Computed values

We ran PBEsol on SrPtGaSn2 [Fmm2] and found that its calculated VBM–CBM gap is 0.00 eV. When Y2TeSe2 [Immm] (T = 600 K) is calculated with r²SCAN+rVV10, the κL along a in a single 100 nm grain is 2.0 W/m·K, the phonon thermal conductivity in the b direction inside one 100 nm grain is 2.2 W/m·K and the κL along c in a single 100 nm grain is 1.0 W/m·K. When Cs2Al2O(AsO4)2 [P-1] (T = 300 K) is calculated with r2SCAN, the c-axis phonon thermal conductivity kph is 0.80 W/m·K. We ran r2SCAN on Ag15AuIn4 [P4/mmm] and found that its unscreened intraband plasma energy is 7.61 eV, its lowest unscreened intraband plasma energy over electric-field directions is 7.06 eV, its plasmonic quality factor −ε1/ε2 at 633 nm is 2.9, its solar absorptance at zero transmittance is 14 %, its visible light transmittance of a 10 nm film is 40 % and its width of the hyperbolic frequency range is 0.00 eV. When PtInGa3 [P21/m] is calculated with r2SCAN, the unscreened intraband plasma energy is 5.76 eV, the lowest unscreened intraband plasma energy over electric-field directions is 4.15 eV, the lowest plasmon energy is 14.28 eV, the plasmonic quality factor −ε1/ε2 at 633 nm is 0.44, the solar absorptance at zero transmittance is 28 % and the visible light transmittance of a 10 nm film is 12 %. When Ca2Ru5Ga9 [I4/mmm] is calculated with r2SCAN, the CIE 1976 lightness is 77, the a* is -3, the CIELAB b* is 6 and the CIELAB chroma C* is 7. When Cu2ZnCl4 [I-42m] is calculated with AFQMC on cohesion (with the RPA's size correction), the AFQMC cohesive energy is 3.005 eV atom⁻¹ and the correlation fraction of the cohesive energy (E_coh^corr/E_coh) is 36 %. We ran r²SCAN+SOC on KSmTe2 [R-3m] and found that its Seebeck coefficient S (undoped, DOS scattering, 600 K) is 673 μV K⁻¹ and its Seebeck coefficient S (undoped, DOS scattering, 900 K) is 385 μV K⁻¹. When V5CrFe4 [P4/mmm] is calculated with rVV10, the magnetization M is 0.25 μ_B/atom. When the neutral Zn vacancy (VZn) in ZnHfZrN3 [R3m] is calculated with r2SCAN, the M_tot(with vacancy) − M_tot(pristine) is -0.62 μ_B. When amorphous Al2O3–CaO–SiO2 (36.1 mol% Al2O3, 39.5 mol% CaO, 24.5 mol% SiO2) is calculated with r²SCAN+rVV10 (remark: a learned potential made the glass), the mass per unit volume is 2.888 g/cm3, the elastic modulus (E) is 91.270 GPa, the mean cation coordination number is 4.763, the bond length (mean) is 1.990 angstrom and the ΔE_form is -3.243 eV atom⁻¹. We ran HISS on the neutral S vacancy (VS) (next to 1 Cr and 2 In) in a sheet of InCrS3 (20 atoms/cell) (remark: doubtful) and found that its electron affinity (EA) is 5.21 eV. We ran r²SCAN+SOC on electrons in the conduction band of thiogallate-type cadmium aluminum sulfide and found that its Seebeck coefficient at room temperature and a carrier concentration of 1e+18 cm⁻³ is -336 μV K⁻¹, its Seebeck coefficient at room temperature and a carrier concentration of 1e+19 cm⁻³ is -154 μV K⁻¹ and its Seebeck coefficient at room temperature and a carrier concentration of 1e+20 cm⁻³ is -43 μV K⁻¹. When KAlH4P4O14 [P-1] is calculated with r²SCAN+rVV10, the nearest-neighbour bond length d(H–O) is 1.01 angstrom, the nearest-neighbour bond length d(P–O) is 1.50 angstrom, the nearest-neighbour bond length d(Al–O) is 1.88 angstrom and the nearest-neighbour bond length d(K–O) is 2.69 angstrom. We ran r2SCAN on YCu2Se3 [C2/m] and found that its ħω_p is 1.99 eV, its root-mean-square Fermi velocity is 2.38 ×10⁵ m/s, its ρ0λ product is 31.1 ×10⁻¹⁶ Ω m², its min. plasma freq. is 1.31 eV, its maximum Drude plasma frequency is 2.77 eV and its ρλ product along the best axis is 16.3 ×10⁻¹⁶ Ω m². We ran r²SCAN+rVV10 with HSE06 band edges on F on Se's site in 3R-MoSeS [R3m] (in the growth that favours it most) and found that its defect formation energy ΔHD,q (q = +1, EF = EV) is 0.70 eV, its defect formation energy ΔHD,q (q = 0, EF = EV) is 1.35 eV and its defect formation energy ΔHD,q (q = -1, EF = EV) is 2.53 eV. When CaFeNiSi2 [I-4m2] is calculated with r2SCAN, the formation energy per atom is -0.49 eV atom⁻¹. When Ba3Ag2Te4 [C2/m] is calculated with r²SCAN+rVV10, the principal component of the electric field gradient at the silver site is -1.50 ×10²¹ V/m² and the quadrupole asymmetry parameter for silver is 0.36. We ran r2SCAN on TcMn2Fe [Pmmm] and found that its shear modulus is 57 GPa and its elastic modulus (E) is 149 GPa. We ran r2SCAN on Sc2Ti2Sn2O [I4/mmm] and found that its resistivity–mean free path product along the worst axis is 40.1 ×10⁻¹⁶ Ω m². We ran r²SCAN+rVV10 on a C24H32CuN4O6(100) slab [P-1] (outermost layer H (out of CH3), subsurface H (out of CH2), CH (out of CH2), H, CO, CH2 (out of CH3) and H) and found that its direction-averaged surface stress (tensile positive) is -0.1 N/m. We ran WC on Al2InSi3C3N3 [P31m] and found that its formation energy per atom is -0.60 eV atom⁻¹. We ran HSE06 on Ti2PdGe2 [C2/m] and found that its calculated VBM–CBM gap is 0.00 eV. We ran r²SCAN+rVV10 on SrLaAuSe2S [Cmcm] and found that its specific heat at constant volume at 298 K is 0.235 J/(g K).